First-principles data

Calculations on a random alloy of Gd0.5Dy0.5VO3 (space group Pnma) with r2SCAN+U (remark: One of its two starts of the spins gave no result, and may have been far lower, so its energies are only upper limits) yield a mean sizes of spin moments in atomic spheres without the 4f moments of Dy (Gd) of 6.84 μB and a mean sizes of spin moments in atomic spheres without the 4f moments of Dy (V) of 1.51 μB.